We ran r2SCAN meta-GGA on LaKP$_{2}$S$_{6}$ [P2$_{1}$/c, No. 14] and found that its isochoric specific heat at 298 K is 0.498 J/(g K).
When LuCuO3 [Pnma] (at 600 K) is calculated with r2SCAN meta-GGA, the median speed (heat carriers along the best direction) is 2.2 km/s and the median lifetime (heat carriers along the best direction) is 3.4 ps.
We ran r2SCAN+rVV10 on ScAgBaTe$_{3}$(001) surface [P2$_{1}$/m, No. 11] (terminated by Te over Te and Sc, from the bulk band edges) and found that its surface ionization energy is 5.08 eV.
When AuPd$_{4}$As [C2/m, No. 12] is calculated with r2SCAN meta-GGA, the electrons per atom (filled shells, As 4p) is 3.3 and the band centre from the Fermi level (filled shells, As 4p) is -5.15 eV.